First-principles data

Calculations on positive charge carriers (holes) in monoclinic Ga4Y2Sr6O15 [C2, monoclinic] with r²SCAN + SOC (remark: The holes are so heavy that they may hop rather than move in bands, which the calculation assumes) yield a Seebeck coefficient at 300 K and a carrier concentration of 1e+18 cm⁻³ of 743 uV/K, a Seebeck coefficient at 300 K and a carrier concentration of 1e+19 cm⁻³ of 545 uV/K, a Seebeck coefficient at 300 K and a carrier concentration of 1e+20 cm⁻³ of 349 uV/K and a Seebeck coefficient at 300 K and a carrier concentration of 1e+21 cm⁻³ of 164 uV/K.
With HSE06 + SOC, we obtain for conduction-band electrons in monoclinic BiGeTe3 [C2/m, monoclinic] a Seebeck coefficient at 300 K and a carrier concentration of 1e+18 cm⁻³ of -8 uV/K, a Seebeck coefficient at 300 K and a carrier concentration of 1e+19 cm⁻³ of -44 uV/K, a Seebeck coefficient at 300 K and a carrier concentration of 1e+20 cm⁻³ of -114 uV/K and a Seebeck coefficient at 300 K and a carrier concentration of 1e+21 cm⁻³ of -17 uV/K.
With HSE06 + SOC, we obtain for conduction-band electrons in orthorhombic SrGeOSe2 [P212121, orthorhombic] a Seebeck coefficient at 300 K and a carrier concentration of 1e+18 cm⁻³ of -346 uV/K, a Seebeck coefficient at 300 K and a carrier concentration of 1e+19 cm⁻³ of -163 uV/K and a Seebeck coefficient at 300 K and a carrier concentration of 1e+20 cm⁻³ of -48 uV/K.
Calculations on conduction-band electrons in monoclinic Y2SrF8 [C2/m, monoclinic] with r²SCAN + SOC yield a Seebeck coefficient at 300 K and a carrier concentration of 1e+18 cm⁻³ of -502 uV/K, a Seebeck coefficient at 300 K and a carrier concentration of 1e+19 cm⁻³ of -306 uV/K, a Seebeck coefficient at 300 K and a carrier concentration of 1e+20 cm⁻³ of -132 uV/K and a Seebeck coefficient at 300 K and a carrier concentration of 1e+21 cm⁻³ of -37 uV/K.
Calculations on electrons in K2SrBe2F8 [R-3m] with HSE06 + SOC yield a Seebeck coefficient at 300 K and a carrier concentration of 1e+18 cm⁻³ of -419 uV/K, a Seebeck coefficient at 300 K and a carrier concentration of 1e+19 cm⁻³ of -227 uV/K and a Seebeck coefficient at 300 K and a carrier concentration of 1e+20 cm⁻³ of -76 uV/K.
With r²SCAN + SOC, we obtain for positive charge carriers (holes) in delta1-ZnLiPO4 a Seebeck coefficient at 300 K and a carrier concentration of 1e+18 cm⁻³ of 733 uV/K, a Seebeck coefficient at 300 K and a carrier concentration of 1e+19 cm⁻³ of 535 uV/K, a Seebeck coefficient at 300 K and a carrier concentration of 1e+20 cm⁻³ of 338 uV/K and a Seebeck coefficient at 300 K and a carrier concentration of 1e+21 cm⁻³ of 154 uV/K.
Calculations on electrons in ZrAl3-type Pd3Tl [I4/mmm] with r²SCAN + SOC (remark: The undoped crystal's own electrons and holes change the coefficient by 10 μV/K or more up to 10²¹ per cm³ at 300 K, up to 10²¹ at 600 K and up to 10²¹ at 900 K, and the second set's often at heavier doping and lower temperature too. Those values, of which some even have their sign reversed, hang on the overlap, and on giving electrons and holes the same relaxation time) yield a Seebeck coefficient at 300 K and a carrier concentration of 1e+18 cm⁻³ of 6 uV/K, a Seebeck coefficient at 300 K and a carrier concentration of 1e+19 cm⁻³ of 6 uV/K, a Seebeck coefficient at 300 K and a carrier concentration of 1e+20 cm⁻³ of 6 uV/K and a Seebeck coefficient at 300 K and a carrier concentration of 1e+21 cm⁻³ of 1 uV/K.
Calculations on positive charge carriers (holes) in tetragonal YbClF [P4/nmm, tetragonal] with HSE06 + SOC (remark: The holes are so heavy that they may hop rather than move in bands, which the calculation assumes) yield a Seebeck coefficient at 300 K and a carrier concentration of 1e+18 cm⁻³ of 996 uV/K, a Seebeck coefficient at 300 K and a carrier concentration of 1e+19 cm⁻³ of 797 uV/K, a Seebeck coefficient at 300 K and a carrier concentration of 1e+20 cm⁻³ of 599 uV/K and a Seebeck coefficient at 300 K and a carrier concentration of 1e+21 cm⁻³ of 400 uV/K.
Calculations on positive charge carriers (holes) in cubic Hg3MgSe4 [P-43m, cubic] with HSE06 + SOC yield a Seebeck coefficient at 300 K and a carrier concentration of 1e+18 cm⁻³ of 510 uV/K, a Seebeck coefficient at 300 K and a carrier concentration of 1e+19 cm⁻³ of 314 uV/K, a Seebeck coefficient at 300 K and a carrier concentration of 1e+20 cm⁻³ of 137 uV/K and a Seebeck coefficient at 300 K and a carrier concentration of 1e+21 cm⁻³ of 47 uV/K.
Calculations on conduction-band electrons in orthorhombic SnSO4 [Pnma, orthorhombic] with HSE06 + SOC yield a Seebeck coefficient at 300 K and a carrier concentration of 1e+18 cm⁻³ of -552 uV/K, a Seebeck coefficient at 300 K and a carrier concentration of 1e+19 cm⁻³ of -355 uV/K, a Seebeck coefficient at 300 K and a carrier concentration of 1e+20 cm⁻³ of -170 uV/K and a Seebeck coefficient at 300 K and a carrier concentration of 1e+21 cm⁻³ of -61 uV/K.
Calculations on positive charge carriers (holes) in orthorhombic ZnCaSrAs2 [Cmc21, orthorhombic] with r²SCAN + SOC (remark: The undoped crystal's own electrons and holes change the coefficient by 10 μV/K or more up to 10¹⁸ per cm³ at 900 K, and the second set's often at heavier doping and lower temperature too. Those values hang on the gap, and on giving electrons and holes the same relaxation time. r2SCAN usually makes a gap too narrow. HSE06 gives these bands a gap of 1.24 eV) yield a Seebeck coefficient at 300 K and a carrier concentration of 1e+18 cm⁻³ of 406 uV/K, a Seebeck coefficient at 300 K and a carrier concentration of 1e+19 cm⁻³ of 221 uV/K, a Seebeck coefficient at 300 K and a carrier concentration of 1e+20 cm⁻³ of 96 uV/K and a Seebeck coefficient at 300 K and a carrier concentration of 1e+21 cm⁻³ of 36 uV/K.
Calculations on conduction-band electrons in rhombohedral RhGaF6 [R-3, rhombohedral] with HSE06 + SOC yield a Seebeck coefficient at 300 K and a carrier concentration of 1e+18 cm⁻³ of -694 uV/K, a Seebeck coefficient at 300 K and a carrier concentration of 1e+19 cm⁻³ of -495 uV/K, a Seebeck coefficient at 300 K and a carrier concentration of 1e+20 cm⁻³ of -300 uV/K and a Seebeck coefficient at 300 K and a carrier concentration of 1e+21 cm⁻³ of -123 uV/K.
Calculations on conduction-band electrons in monoclinic Ba2TeO5 [C2/c, monoclinic] with r²SCAN + SOC yield a Seebeck coefficient at 300 K and a carrier concentration of 1e+18 cm⁻³ of -423 uV/K, a Seebeck coefficient at 300 K and a carrier concentration of 1e+19 cm⁻³ of -231 uV/K, a Seebeck coefficient at 300 K and a carrier concentration of 1e+20 cm⁻³ of -80 uV/K and a Seebeck coefficient at 300 K and a carrier concentration of 1e+21 cm⁻³ of -21 uV/K.
With HSE06 + SOC, we obtain for positive charge carriers (holes) in monoclinic Mg2Ge3O8 [C2/m, monoclinic] a Seebeck coefficient at 300 K and a carrier concentration of 1e+18 cm⁻³ of 781 uV/K, a Seebeck coefficient at 300 K and a carrier concentration of 1e+19 cm⁻³ of 583 uV/K, a Seebeck coefficient at 300 K and a carrier concentration of 1e+20 cm⁻³ of 385 uV/K and a Seebeck coefficient at 300 K and a carrier concentration of 1e+21 cm⁻³ of 194 uV/K.
Calculations on electrons in G-La2Si2O7 [P21/c] with r²SCAN + SOC (remark: The electrons are so heavy that they may hop rather than move in bands, which the calculation assumes) yield a Seebeck coefficient at 300 K and a carrier concentration of 1e+18 cm⁻³ of -756 uV/K, a Seebeck coefficient at 300 K and a carrier concentration of 1e+19 cm⁻³ of -558 uV/K, a Seebeck coefficient at 300 K and a carrier concentration of 1e+20 cm⁻³ of -360 uV/K and a Seebeck coefficient at 300 K and a carrier concentration of 1e+21 cm⁻³ of -164 uV/K.
Calculations on electrons in CaGa2SnO6 [R-3] with HSE06 + SOC yield a Seebeck coefficient at 300 K and a carrier concentration of 1e+18 cm⁻³ of -364 uV/K, a Seebeck coefficient at 300 K and a carrier concentration of 1e+19 cm⁻³ of -178 uV/K and a Seebeck coefficient at 300 K and a carrier concentration of 1e+20 cm⁻³ of -52 uV/K.
Calculations on positive charge carriers (holes) in monoclinic GaCuTeSe [Cc, monoclinic] with r²SCAN + SOC (remark: The undoped crystal's own electrons and holes change the coefficient by 10 μV/K or more up to 10¹⁹ per cm³ at 900 K, and the second set's often at heavier doping and lower temperature too. Those values hang on the gap, and on giving electrons and holes the same relaxation time. r2SCAN usually makes a gap too narrow. HSE06 gives these bands a gap of 1.26 eV) yield a Seebeck coefficient at 300 K and a carrier concentration of 1e+18 cm⁻³ of 424 uV/K, a Seebeck coefficient at 300 K and a carrier concentration of 1e+19 cm⁻³ of 245 uV/K, a Seebeck coefficient at 300 K and a carrier concentration of 1e+20 cm⁻³ of 116 uV/K and a Seebeck coefficient at 300 K and a carrier concentration of 1e+21 cm⁻³ of 48 uV/K.
Calculations on positive charge carriers (holes) in monoclinic SnMgAsP [Cc, monoclinic] with r²SCAN + SOC yield a Seebeck coefficient at 300 K and a carrier concentration of 1e+18 cm⁻³ of 452 uV/K, a Seebeck coefficient at 300 K and a carrier concentration of 1e+19 cm⁻³ of 269 uV/K, a Seebeck coefficient at 300 K and a carrier concentration of 1e+20 cm⁻³ of 136 uV/K and a Seebeck coefficient at 300 K and a carrier concentration of 1e+21 cm⁻³ of 58 uV/K.
With r²SCAN + SOC, we obtain for holes in ZnSe [R3m] a Seebeck coefficient at 300 K and a carrier concentration of 1e+18 cm⁻³ of 483 uV/K, a Seebeck coefficient at 300 K and a carrier concentration of 1e+19 cm⁻³ of 293 uV/K, a Seebeck coefficient at 300 K and a carrier concentration of 1e+20 cm⁻³ of 132 uV/K and a Seebeck coefficient at 300 K and a carrier concentration of 1e+21 cm⁻³ of 36 uV/K.
Calculations on conduction-band electrons in Dion–Jacobson Nb3Sr2RbO10 with r²SCAN + SOC yield a Seebeck coefficient at 300 K and a carrier concentration of 1e+18 cm⁻³ of -434 uV/K, a Seebeck coefficient at 300 K and a carrier concentration of 1e+19 cm⁻³ of -235 uV/K and a Seebeck coefficient at 300 K and a carrier concentration of 1e+20 cm⁻³ of -58 uV/K.
With r²SCAN + SOC, we obtain for electrons in MgGa2Te4 [I-4] a Seebeck coefficient at 300 K and a carrier concentration of 1e+18 cm⁻³ of -449 uV/K, a Seebeck coefficient at 300 K and a carrier concentration of 1e+19 cm⁻³ of -259 uV/K, a Seebeck coefficient at 300 K and a carrier concentration of 1e+20 cm⁻³ of -111 uV/K and a Seebeck coefficient at 300 K and a carrier concentration of 1e+21 cm⁻³ of -48 uV/K.
With HSE06 + SOC, we obtain for conduction-band electrons in triclinic La3BO3S3 [P-1, triclinic] a Seebeck coefficient at 300 K and a carrier concentration of 1e+18 cm⁻³ of -487 uV/K, a Seebeck coefficient at 300 K and a carrier concentration of 1e+19 cm⁻³ of -290 uV/K and a Seebeck coefficient at 300 K and a carrier concentration of 1e+20 cm⁻³ of -101 uV/K.
With r²SCAN + SOC, we obtain for conduction-band electrons in cubic NbCuF6 [Fm-3m, cubic] (remark: The undoped crystal's own electrons and holes change the coefficient by 10 μV/K or more up to 10²⁰ per cm³ at 600 K and up to 10²¹ at 900 K, and the second set's often at heavier doping and lower temperature too. Those values, of which some even have their sign reversed, hang on the gap, and on giving electrons and holes the same relaxation time. r2SCAN usually makes a gap too narrow. HSE06 gives these bands a gap of 1.89 eV; The electrons are so heavy that they may hop rather than move in bands, which the calculation assumes) a Seebeck coefficient at 300 K and a carrier concentration of 1e+18 cm⁻³ of -819 uV/K, a Seebeck coefficient at 300 K and a carrier concentration of 1e+19 cm⁻³ of -621 uV/K, a Seebeck coefficient at 300 K and a carrier concentration of 1e+20 cm⁻³ of -423 uV/K and a Seebeck coefficient at 300 K and a carrier concentration of 1e+21 cm⁻³ of -228 uV/K.
Calculations on electrons in pyrargyrite (Ag3SbS3) [R3c] with r²SCAN + SOC (remark: The undoped crystal's own electrons and holes change the coefficient by 10 μV/K or more up to 10¹⁸ per cm³ at 900 K, and the second set's often at heavier doping and lower temperature too. Those values hang on the gap, and on giving electrons and holes the same relaxation time. r2SCAN usually makes a gap too narrow. HSE06 gives these bands a gap of 1.64 eV) yield a Seebeck coefficient at 300 K and a carrier concentration of 1e+18 cm⁻³ of -494 uV/K, a Seebeck coefficient at 300 K and a carrier concentration of 1e+19 cm⁻³ of -299 uV/K, a Seebeck coefficient at 300 K and a carrier concentration of 1e+20 cm⁻³ of -133 uV/K and a Seebeck coefficient at 300 K and a carrier concentration of 1e+21 cm⁻³ of -43 uV/K.